DFT results

| Formula | Symmetry | Functional | Remark | Result |
|---|---|---|---|---|
| In$_2$AlPSb$_2$ | I$\bar{4}$m2 | r²SCAN+D3(BJ) | doubtful: it includes the strain energy of another functional's geometry | energy of formation -0.23 eV per atom |
| MnV$_2$O$_5$ | C2/c | r²SCAN+U | - | density 3.97 g/cm³; energy above competing phases 32 meV/atom |